DFT (r2SCAN) run on Ti6NiCu (I4/mmm) finished: ρλ product along the least favorable axis = 25.8 ×10⁻¹⁶ Ω m²
DFT (r2SCAN) run on rhombohedral Ag1 In2 Mg4 Sr1 (R-3m) finished: ρλ product along the least favorable axis = 27.5 ×10⁻¹⁶ Ω m²
DFT (r2SCAN) run on K3LiZn2F9 (P-3m1) finished: ρλ product along the least favorable axis = 218 ×10⁻¹⁶ Ω m², current spin polarization = -100 %
DFT (r2SCAN) run on tetragonal Ga1 Mn1 Pt2 (P4/mmm) finished: ρλ product along the least favorable axis = 32.3 ×10⁻¹⁶ Ω m²
DFT (r2SCAN) run on monoclinic Ag1 Mn2 Se6 Tl3 (C2/m) finished: ρλ product along the least favorable axis = 33.3 ×10⁻¹⁶ Ω m², current spin polarization = 62 %
DFT (r2SCAN) run on rhombohedral Al4 Ir1 Pd2 Sr1 (R-3m) finished: ρλ product along the least favorable axis = 27.5 ×10⁻¹⁶ Ω m²
DFT (r2SCAN) run on trigonal C5 Nb6 (P3112) finished: ρλ product along the least favorable axis = 35.9 ×10⁻¹⁶ Ω m²
DFT (r2SCAN) run on orthorhombic Cu5 Ga2 Ir1 (Pbam) finished: ρλ product along the least favorable axis = 20.1 ×10⁻¹⁶ Ω m²
DFT (r2SCAN) run on rhombohedral Au4 Ca2 Mg1 Sr1 (R-3m) finished: ρλ product along the least favorable axis = 19.0 ×10⁻¹⁶ Ω m²
DFT (r2SCAN) run on Ca3Pd4 (R-3) finished: ρλ product along the least favorable axis = 21.0 ×10⁻¹⁶ Ω m²
DFT (r2SCAN) run on rhombohedral Al1 Ga6 Zn2 (R3) finished: ρλ product along the least favorable axis = 11.3 ×10⁻¹⁶ Ω m²
DFT (r2SCAN) run on tetragonal Co4 Mn1 (I4/m) finished: ρλ product along the least favorable axis = 12.0 ×10⁻¹⁶ Ω m², current spin polarization = 63 %
DFT (r2SCAN) run on rhombohedral Co3 Ni1 Sb12 (R-3) finished: ρλ product along the least favorable axis = 63.6 ×10⁻¹⁶ Ω m², current spin polarization = 64 %
DFT (r2SCAN) run on rhombohedral Ir1 Ni1 (R-3m) finished: ρλ product along the least favorable axis = 6.40 ×10⁻¹⁶ Ω m², current spin polarization = 13 %
DFT (r2SCAN) run on tetragonal Hf9 Ni11 (I4/m) finished: ρλ product along the least favorable axis = 23.0 ×10⁻¹⁶ Ω m²
DFT (r2SCAN) run on Nb5In (Cmmm) finished: ρλ product along the least favorable axis = 15.1 ×10⁻¹⁶ Ω m²
DFT (r2SCAN) run on orthorhombic Ag1 Ca2 Ge2 Si1 (Fmmm) finished: ρλ product along the least favorable axis = 112 ×10⁻¹⁶ Ω m²
DFT (r2SCAN) run on tetragonal Fe1 Sb2 (I4/mcm) finished: ρλ product along the least favorable axis = 15.2 ×10⁻¹⁶ Ω m², current spin polarization = 51 %
DFT (r2SCAN) run on rhombohedral Ba1 Ca2 Mg1 Zn4 (R-3m) finished: ρλ product along the least favorable axis = 25.1 ×10⁻¹⁶ Ω m²
DFT (r2SCAN) run on Y3NiSe2 (Immm) finished: ρλ product along the least favorable axis = 113 ×10⁻¹⁶ Ω m²
DFT (r2SCAN) run on orthorhombic Ga2 La1 Rh1 (Cmcm) finished: ρλ product along the least favorable axis = 17.7 ×10⁻¹⁶ Ω m²
r2SCAN+U run on CuPdRh2O6 (Cmmm) finished: ρλ product along the least favorable axis = 161 ×10⁻¹⁶ Ω m², current spin polarization = -10 %
DFT (r2SCAN) run on Sc6TcTl2 (P-62m) finished: ρλ product along the least favorable axis = 57.2 ×10⁻¹⁶ Ω m², current spin polarization = 4 %
DFT (r2SCAN) run on La2Co4GeSi3 (P4mm) finished: ρλ product along the least favorable axis = 18.7 ×10⁻¹⁶ Ω m²
DFT (r2SCAN) run on hexagonal P1 Rh1 Ta1 (P-62m) finished: ρλ product along the least favorable axis = 36.3 ×10⁻¹⁶ Ω m²
r2SCAN+rVV10 run on rhombohedral Cl1 H1 Pa1 Se1 (R3m) finished: ρλ product along the least favorable axis = 223 ×10⁻¹⁶ Ω m², current spin polarization = 100 %
r2SCAN+rVV10 run on monoclinic Ba1 In1 N1 (C2/m) finished: ρλ product along the least favorable axis = 138 ×10⁻¹⁶ Ω m²
DFT (r2SCAN) run on hexagonal Ir19 Si12 Y5 (P-62m) finished: ρλ product along the least favorable axis = 84.4 ×10⁻¹⁶ Ω m²
DFT (r2SCAN) run on tetragonal Pd2 Si2 Y1 (I4/mmm) finished: ρλ product along the least favorable axis = 14.7 ×10⁻¹⁶ Ω m²
DFT (r2SCAN) run on tetragonal Ir1 Nb1 V2 (P42/mmc) finished: ρλ product along the least favorable axis = 13.8 ×10⁻¹⁶ Ω m²
DFT (r2SCAN) run on Y2Ni4Ga3Ge (P-4m2) finished: ρλ product along the least favorable axis = 20.3 ×10⁻¹⁶ Ω m², current spin polarization = 13 %
DFT (r2SCAN) run on monoclinic Au1 Hf1 Zn11 (C2/m) finished: ρλ product along the least favorable axis = 22.8 ×10⁻¹⁶ Ω m²